Computed values

Q: What does PBEsol on HSE06 bands+SOC give for holes in Zn4Te3Se in P-43m?
A: The μ_drift (300 K) is 140 cm² V⁻¹ s⁻¹, the weighted carrier mobility at 300 K is 94 cm² V⁻¹ s⁻¹, the diffusion coefficient D at 300 K is 3.6 cm²/s, the transport relaxation time τ at 300 K is 41 fs, the percentage of resistivity due to acoustic-phonon scattering, rounded to the nearest 5 percent is 10 and the conductivity effective mass at 300 K is 0.51 m₀.

Q: What does PBEsol on HSE06 bands give for electron carriers in β-SiC (remark: The power factor isn't converged with the carriers' mesh of wavevectors)?
A: The μ_drift (300 K) is 2400 cm² V⁻¹ s⁻¹, the weighted carrier mobility at 300 K is 1300 cm² V⁻¹ s⁻¹, the diffusion coefficient D at 300 K is 62 cm²/s, the transport relaxation time τ at 300 K is 400 fs, the percentage of resistivity due to acoustic-phonon scattering, rounded to the nearest 5 percent is 50 and the conductivity effective mass at 300 K is 0.29 m₀.

Q: What does PBEsol on HSE06 bands give for electron carriers in rutile GeO2 in P42/mnm?
A: The drift mobility μa along a at T = 300 K is 360 cm² V⁻¹ s⁻¹ and the drift mobility along the c axis at 300 K is 500 cm² V⁻¹ s⁻¹.